First-principles data

Rb$_2$Hg$_2$Te$_2$S (No. 12) was studied in r2SCAN+rVV10, where its mean Bader charge (Rb) equals 0.81 e, its mean Bader charge (Hg) equals 0.25 e, its mean Bader charge (Te) equals -0.56 e and its mean Bader charge (S) equals -1.00 e.

Within r2SCAN, RuAsP (Pmn21) is found to have a strongest Raman line of 259 cm-1, a strongest Raman line percent of area of 33, a strongest Raman line efficiency of 4800 ×10⁻⁹ per cm per sr, a total Raman efficiency of 15000 ×10⁻⁹ per cm per sr and a mean electronic permittivity of 18.85.

Cu$_3$Ga$_2$P$_4$ (copper gallium phosphide) (No. 111) was studied in r2SCAN+rVV10, where its calculated band gap equals 0.0 eV.

Ba3Ag3Al (C2/m) was studied in r2SCAN, where its nearest neighbours (Ag–Al) equals 2.63 Å, its nearest neighbours (Ag–Ag) equals 2.96 Å and its nearest neighbours (Ba–Ag) equals 3.41 Å.

Ag$_2$HgGeTe$_4$ (No. 82) was studied in r2SCAN, where its electron-phonon coupling λ with 0.1 holes per atom in r2SCAN equals 0.40, its logarithmic mean energy of the phonons that couple with 0.1 holes per atom in r2SCAN equals 5.6 meV, its superconducting temperature by anisotropic theory with 0.1 holes per atom in r2SCAN equals 0.2 K and its superconducting temperature with 0.1 holes per atom in r2SCAN equals 0.2 K.

the Co-Sn compound Co$_3$Sn$_2$ (No. 166) was studied in r2SCAN, where its nearest neighbours (Co–Co) equals 2.57 Å and its nearest neighbours (Co–Sn) equals 2.65 Å.

Zr2CuGe4 (Cmcm) was studied in r2SCAN, where its mean on site force constant (Zr) equals 174 N/m, its mean on site force constant (Cu) equals 104 N/m and its mean on site force constant (Ge) equals 130 N/m.

Within r2SCAN+U, a neutral vacant O site in Ba$_2$Ti$_{13}$O$_{22}$ (barium titanium oxide) (No. 4) (2a site (0.38, 0.16, 0.63), O-rich conditions) is found to have a defect formation energy of 6.2 eV.

Within r2SCAN+rVV10, Ag$_2$HgGeTeSe$_3$ (No. 8) is found to have an elastic constant (C46) of -0.3 GPa.

Within r2SCAN, Bi$_2$Si$_3$O$_9$ (No. 176) is found to have a strongest Raman line of 209 cm-1, a strongest Raman line percent of area of 34, a strongest Raman line efficiency of 230 ×10⁻⁹ per cm per sr, a total Raman efficiency of 670 ×10⁻⁹ per cm per sr and a mean electronic permittivity of 3.39.

KMg$_4$SbBi$_2$ (No. 123) (+2.4% [001] uniaxial strain) was studied in WC, where its lowest optical phonon at the zone centre (negative if imaginary) equals 43.34 cm⁻¹.

Li$_4$RhSbO$_6$ (No. 5) was studied in r2SCAN, where its rms displacement along one axis at 0 K (Li) equals 0.093 Å, its rms displacement along one axis at 0 K (Rh) equals 0.030 Å, its rms displacement along one axis at 0 K (Sb) equals 0.029 Å and its rms displacement along one axis at 0 K (O) equals 0.053 Å.

hexagonal La$_2$Co$_7$ was studied in r2SCAN, where its nearest neighbours (Co–Co) equals 2.36 Å and its nearest neighbours (La–Co) equals 2.98 Å.

ZnInGaTe$_4$ (zinc indium gallium telluride) (No. 82) was studied in r2SCAN with the gap of HSE06, with independent particles, where its film's extinction coefficient k at 193 nm equals 2.22 and its film's refractive index n at 193 nm equals 1.67.

Nd on Ag's site in Ag6Mo10O33 (P-1) (site 2i at 0.16 0.48 0.21, in equilibrium with the phases into which the crystal would decompose) was studied in r2SCAN with HSE06 band edges (remark: further charges may be stable), where its formation energy with Fermi level at valence band top (charge +2) equals -2.79 eV and its formation energy with Fermi level at valence band top (charge +1) equals -0.67 eV.

fluorite-type PtIn$_2$ was studied in PBEsol with spin–orbit coupling, where its electron phonon coupling lambda equals 0.33, its three lowest branches share of lambda equals 50 %, its superconducting temperature equals 0.00 K, its superconducting temperature anisotropic equals 0.00 K, its Sommerfeld coefficient with phonon enhancement equals 3.6 mJ/(K² mol of formula units) and its states of both spins at Fermi level equals 0.39 per eV per atom.

Within r2SCAN+rVV10 with HSE06 band edges, Fe on Li's site in LiBaAs (P-6m2) is found to have a transition level above valence band (+1/0) of 1.01 eV and a transition level below conduction band (+1/0) of 0.21 eV.

Within HSE06+D3(BJ), Cl on the Se site (site 2 of 4) in Hf$_2$ZrSnSe$_8$ (hafnium zirconium tin selenide) (No. 10) (1 out of 16) is found to have a density of states within about 0.4 eV of the Fermi level of 0.103 states/eV per atom.

inverse spinel magnesium thioindate (No. 74) was studied in revTPSS, where its energy of formation equals -0.9 eV per atom.

the Nb-Co-Rh compound NbCoRh (No. 46) was studied in r2SCAN, where its plasma frequency equals 1.52 eV, its rms Fermi velocity equals 1.53 ×10⁵ m/s, its resistivity times mean free path equals 35.4 ×10⁻¹⁶ Ω m², its lowest plasma frequency equals 1.39 eV, its highest plasma frequency equals 1.60 eV and its resistivity times mean free path along best axis equals 31.9 ×10⁻¹⁶ Ω m².

Mg$_2$WMoO$_6$ (magnesium tungsten molybdenum oxide) (No. 14) was studied in r2SCAN+U, where its volume equals 11 Å³ per atom.

K$_3$NaTe$_2$ (potassium sodium telluride) (No. 115) was studied in SevenNet-0 (machine-learned potential), where its shear modulus (Hill average) equals 4.14 GPa, its Young's modulus (Hill average) equals 11.30 GPa, its elastic constant C11 equals 20.03 GPa, its elastic constant C12 equals 12.29 GPa, its elastic constant C13 equals 10.17 GPa and its elastic constant C33 equals 21.79 GPa.

MgSn$_2$F$_9$ (magnesium tin fluoride) (No. 2) was studied in HSE06, where its calculated band gap equals 4.4 eV.

ZnCN2 (R-3m) (+2% uniaxial strain along [1-100]) was studied in rev-vdW-DF2, where its energy relative to the unstrained cell equals 1.449 meV/atom and its uniaxial stress, positive in tension equals 2.217 GPa.